Calculated properties

Task: estimate the DFT (r2SCAN) result for tetragonal LiOPuTe (P4/nmm, No. 129).
Answer: field gradient Vzz (Li) -0.05 ×10²¹ V/m², field gradient's asymmetry (Li) 0.24, quadrupole coupling size (Li) 0.049 MHz, highest NQR line (Li) 0.025 MHz, field gradient Vzz (O) 1.06 ×10²¹ V/m² and field gradient's asymmetry (O) 0.16

Task: estimate the DFT (r2SCAN) result for cubic AgCr$_4$MgSe$_8$ (F$\bar{4}$3m, No. 216).
Answer: field gradient Vzz (Ag) 0.00 ×10²¹ V/m², field gradient Vzz (Mg) 0.00 ×10²¹ V/m², field gradient Vzz (Cr) -0.82 ×10²¹ V/m², field gradient's asymmetry (Cr) 0.00, quadrupole coupling size (Cr) 2.99 MHz and highest NQR line (Cr) 1.50 MHz

Q: What does r2SCAN+rVV10 give for Ag2Cd3Cl8 (C2/m)?
A: The field gradient Vzz (Ag) is 10.3 ×10²¹ V/m² and the field gradient's asymmetry (Ag) is 0.07.

Task: estimate the DFT (r2SCAN) result for orthorhombic Ga$_2$IrSr (Cmcm, No. 63).
Answer: field gradient Vzz (Sr) -8.19 ×10²¹ V/m², field gradient's asymmetry (Sr) 0.65, quadrupole coupling size (Sr) 60.4 MHz, highest NQR line (Sr) 9.71 MHz, field gradient Vzz (Ga) 9.46 ×10²¹ V/m² and field gradient's asymmetry (Ga) 0.03

Task: estimate the r2SCAN+rVV10 result for monoclinic MnTe$_3$Zr (P2$_1$/m, No. 11).
Answer: field gradient Vzz (Mn) -1.31 ×10²¹ V/m², field gradient's asymmetry (Mn) 0.32, quadrupole coupling size (Mn) 10.5 MHz, highest NQR line (Mn) 3.08 MHz, field gradient Vzz (Zr) -5.23 ×10²¹ V/m² and field gradient's asymmetry (Zr) 0.57

Q: What does r2SCAN+U+rVV10 give for Cs3NaTi2Cl9 (C2/m)?
A: The field gradient Vzz (Na) is -0.09 ×10²¹ V/m², the field gradient's asymmetry (Na) is 0.08, the quadrupole coupling size (Na) is 0.236 MHz, the highest NQR line (Na) is 0.118 MHz, the field gradient Vzz (Ti) is 5.04 ×10²¹ V/m² and the field gradient's asymmetry (Ti) is 0.90.

Q: What does r2SCAN+rVV10 give for (H3O)ClO4 (P21/c)?
A: The field gradient Vzz (Cl) is -1.12 ×10²¹ V/m², the field gradient's asymmetry (Cl) is 0.49, the quadrupole coupling size (Cl) is 2.20 MHz and the highest NQR line (Cl) is 1.15 MHz.

Task: estimate the r2SCAN+rVV10 result for tetragonal AgCl$_4$Ga (I$\bar{4}$, No. 82).
Answer: field gradient Vzz (Ag) 0.86 ×10²¹ V/m², field gradient's asymmetry (Ag) 0.00, field gradient Vzz (Ga) 0.72 ×10²¹ V/m², field gradient's asymmetry (Ga) 0.00, quadrupole coupling size (Ga) 3.00 MHz and highest NQR line (Ga) 1.50 MHz

Task: estimate the r2SCAN+U result for monoclinic CuMgMn$_3$O$_8$ (C2/m, No. 12).
Answer: field gradient Vzz (Cu) 25.7 ×10²¹ V/m², field gradient's asymmetry (Cu) 0.06, quadrupole coupling size (Cu) 137 MHz, highest NQR line (Cu) 68.4 MHz, field gradient Vzz (Mg) -1.46 ×10²¹ V/m² and field gradient's asymmetry (Mg) 0.83

Q: What does DFT (r2SCAN) give for monoclinic BiCa$_2$O$_6$Sc (P2$_1$/c, No. 14)?
A: The field gradient Vzz (Ca) is -2.70 ×10²¹ V/m², the field gradient's asymmetry (Ca) is 0.41, the quadrupole coupling size (Ca) is 2.67 MHz, the highest NQR line (Ca) is 0.562 MHz, the field gradient Vzz (Bi) is 5.01 ×10²¹ V/m² and the field gradient's asymmetry (Bi) is 0.88.

Q: What does DFT (r2SCAN) give for tetragonal Fe$_2$VW (P4/mmm, No. 123)?
A: The field gradient Vzz (Fe) is -0.99 ×10²¹ V/m² and the field gradient's asymmetry (Fe) is 0.00.

Q: What does DFT (r2SCAN) give for tetragonal Al$_2$BaZn$_6$ (P4/mmm, No. 123)?
A: The field gradient Vzz (Ba) is 1.28 ×10²¹ V/m², the field gradient's asymmetry (Ba) is 0.00, the quadrupole coupling size (Ba) is 7.32 MHz, the highest NQR line (Ba) is 3.66 MHz, the field gradient Vzz (Al) is 0.14 ×10²¹ V/m² and the field gradient's asymmetry (Al) is 0.00.

Task: estimate the DFT (r2SCAN) result for tetragonal AgCl$_2$Li (I$\bar{4}$2d, No. 122).
Answer: field gradient Vzz (Cl) -3.35 ×10²¹ V/m², field gradient's asymmetry (Cl) 0.39, quadrupole coupling size (Cl) 6.62 MHz and highest NQR line (Cl) 3.39 MHz

Q: What does DFT (r2SCAN) give for LaZrF7 (P21)?
A: The field gradient Vzz (La) is -6.92 ×10²¹ V/m², the field gradient's asymmetry (La) is 0.94, the quadrupole coupling size (La) is 34.5 MHz, the highest NQR line (La) is 6.68 MHz, the field gradient Vzz (Zr) is 1.46 ×10²¹ V/m² and the field gradient's asymmetry (Zr) is 0.78.

Q: What does DFT (r2SCAN) give for monoclinic Ag$_2$GaZn$_8$ (C2/m, No. 12)?
A: The field gradient Vzz (Ag) is -2.05 ×10²¹ V/m², the field gradient's asymmetry (Ag) is 0.25, the field gradient Vzz (Ga) is 4.03 ×10²¹ V/m², the field gradient's asymmetry (Ga) is 0.75, the quadrupole coupling size (Ga) is 16.7 MHz and the highest NQR line (Ga) is 9.08 MHz.

Q: What does DFT (r2SCAN) give for Cs2In4O7 (P-31m)?
A: The field gradient Vzz (Cs) is -9.86 ×10²¹ V/m², the field gradient's asymmetry (Cs) is 0.00, the quadrupole coupling size (Cs) is 0.817 MHz and the highest NQR line (Cs) is 0.175 MHz.

Q: What does DFT (r2SCAN) give for ScRuSi2 (Pnma)?
A: The field gradient Vzz (Sc) is -2.87 ×10²¹ V/m², the field gradient's asymmetry (Sc) is 0.68, the quadrupole coupling size (Sc) is 15.3 MHz, the highest NQR line (Sc) is 3.11 MHz, the field gradient Vzz (Ru) is -4.03 ×10²¹ V/m² and the field gradient's asymmetry (Ru) is 0.10.

Q: What does DFT (r2SCAN) give for ScVPt2Sn2 (Pmn21)?
A: The field gradient Vzz (Sc) is 0.85 ×10²¹ V/m², the field gradient's asymmetry (Sc) is 0.42, the quadrupole coupling size (Sc) is 4.53 MHz, the highest NQR line (Sc) is 0.954 MHz, the field gradient Vzz (V) is 1.06 ×10²¹ V/m² and the field gradient's asymmetry (V) is 0.85.

Q: What does DFT (r2SCAN) give for tetragonal Cu$_2$ScY$_2$ (P4/mbm, No. 127)?
A: The field gradient Vzz (Y) is 2.25 ×10²¹ V/m², the field gradient's asymmetry (Y) is 0.81, the field gradient Vzz (Sc) is 1.27 ×10²¹ V/m², the field gradient's asymmetry (Sc) is 0.00, the quadrupole coupling size (Sc) is 6.77 MHz and the highest NQR line (Sc) is 1.45 MHz.

Task: estimate the r2SCAN+rVV10 result for orthorhombic AgAuBaTe$_2$ (Cmme, No. 67).
Answer: field gradient Vzz (Ag) 2.21 ×10²¹ V/m², field gradient's asymmetry (Ag) 0.92, field gradient Vzz (Ba) 2.48 ×10²¹ V/m², field gradient's asymmetry (Ba) 0.96, quadrupole coupling size (Ba) 14.1 MHz and highest NQR line (Ba) 8.09 MHz

Task: estimate the r2SCAN+rVV10 result for hexagonal BaHfSe$_3$ (P6$_3$/mmc, No. 194).
Answer: field gradient Vzz (Ba) 5.29 ×10²¹ V/m², field gradient's asymmetry (Ba) 0.00, quadrupole coupling size (Ba) 30.2 MHz, highest NQR line (Ba) 15.1 MHz, field gradient Vzz (Hf) -13.1 ×10²¹ V/m² and field gradient's asymmetry (Hf) 0.00

Task: estimate the DFT (r2SCAN) result for Sr5Mg4Ga (P4/mmm).
Answer: field gradient Vzz (Ga) -1.97 ×10²¹ V/m², field gradient's asymmetry (Ga) 0.00, quadrupole coupling size (Ga) 8.15 MHz and highest NQR line (Ga) 4.07 MHz

Q: What does DFT (r2SCAN) give for CoRuSb4 (P2/m)?
A: The field gradient Vzz (Ru) is 15.0 ×10²¹ V/m², the field gradient's asymmetry (Ru) is 0.80, the quadrupole coupling size (Ru) is 167 MHz, the highest NQR line (Ru) is 45.7 MHz, the field gradient Vzz (Co) is -1.29 ×10²¹ V/m² and the field gradient's asymmetry (Co) is 0.41.

Task: estimate the DFT (r2SCAN) result for trigonal Al$_2$CaYZn$_2$ (P$\bar{3}$m1, No. 164).
Answer: field gradient Vzz (Zn) 6.32 ×10²¹ V/m², field gradient's asymmetry (Zn) 0.00, quadrupole coupling size (Zn) 18.6 MHz, highest NQR line (Zn) 5.59 MHz, field gradient Vzz (Al) 2.99 ×10²¹ V/m² and field gradient's asymmetry (Al) 0.00

Q: What does DFT (r2SCAN) give for Ba2RhAgGa (P4/nmm)?
A: The field gradient Vzz (Rh) is 2.98 ×10²¹ V/m², the field gradient's asymmetry (Rh) is 0.00, the field gradient Vzz (Ag) is -4.31 ×10²¹ V/m², the field gradient's asymmetry (Ag) is 0.00, the field gradient Vzz (Ga) is 1.68 ×10²¹ V/m² and the field gradient's asymmetry (Ga) is 0.00.

Task: estimate the DFT (r2SCAN) result for Mn3GeN (Pm-3m).
Answer: field gradient Vzz (Mn) -8.32 ×10²¹ V/m², field gradient's asymmetry (Mn) 0.12, quadrupole coupling size (Mn) 66.4 MHz, highest NQR line (Mn) 19.9 MHz, field gradient Vzz (Ge) 5.36 ×10²¹ V/m² and field gradient's asymmetry (Ge) 0.00

Task: estimate the DFT (r2SCAN) result for cubic C$_3$Cs$_2$O$_9$Pb$_2$ (I2$_1$3, No. 199).
Answer: field gradient Vzz (Cs) -5.43 ×10²¹ V/m², field gradient's asymmetry (Cs) 0.00, quadrupole coupling size (Cs) 0.450 MHz, highest NQR line (Cs) 0.096 MHz, field gradient Vzz (Pb) 2.54 ×10²¹ V/m² and field gradient's asymmetry (Pb) 0.00

Q: What does DFT (r2SCAN) give for orthorhombic Pd$_4$SiY (Cmmm, No. 65)?
A: The field gradient Vzz (Y) is 8.59 ×10²¹ V/m², the field gradient's asymmetry (Y) is 0.45, the field gradient Vzz (Si) is -2.43 ×10²¹ V/m² and the field gradient's asymmetry (Si) is 0.79.

Task: estimate the r2SCAN+rVV10 result for orthorhombic Ca$_3$In$_2$Sb$_4$ (Pnnm, No. 58).
Answer: field gradient Vzz (In) -3.40 ×10²¹ V/m², field gradient's asymmetry (In) 0.64, quadrupole coupling size (In) 63.4 MHz and highest NQR line (In) 10.2 MHz

Task: estimate the DFT (r2SCAN) result for monoclinic AsCLi$_2$O$_7$V (P2$_1$/m, No. 11).
Answer: field gradient Vzz (Li) 0.134 ×10²¹ V/m², field gradient's asymmetry (Li) 0.62, quadrupole coupling size (Li) 0.130 MHz, highest NQR line (Li) 0.069 MHz, field gradient Vzz (V) -7.90 ×10²¹ V/m² and field gradient's asymmetry (V) 0.70

Task: estimate the DFT (r2SCAN) result for Mg2IrGa6 (P-3m1).
Answer: field gradient Vzz (Mg) 1.30 ×10²¹ V/m², field gradient's asymmetry (Mg) 0.00, quadrupole coupling size (Mg) 6.26 MHz, highest NQR line (Mg) 1.88 MHz, field gradient Vzz (Ga) -5.74 ×10²¹ V/m² and field gradient's asymmetry (Ga) 0.63

Q: What does DFT (r2SCAN) give for tetragonal HfMgPt$_2$ (P4/mmm, No. 123)?
A: The field gradient Vzz (Mg) is -0.30 ×10²¹ V/m², the field gradient's asymmetry (Mg) is 0.00, the quadrupole coupling size (Mg) is 1.45 MHz, the highest NQR line (Mg) is 0.436 MHz and the field gradient's asymmetry (Hf) is 0.00.